First-principles data

* V3MoS5Se3 (P3m1, #156): r2SCAN+D3(BJ) (remark: another spin order may be lower) magnetic moment 2.91 μB/formula unit
* RhPd2 (P-3m1, #164): r2SCAN meta-GGA (remark: the magnetic order is undecided) magnetic moment 0.7 μB/formula unit
* La3MgSb2 (P-4m2, #115): r2SCAN meta-GGA magnetic moment 1.59 μB/formula unit
* Li4Ag4In (P-3m1, #164): r2SCAN meta-GGA magnetic moment 0.00 μB/formula unit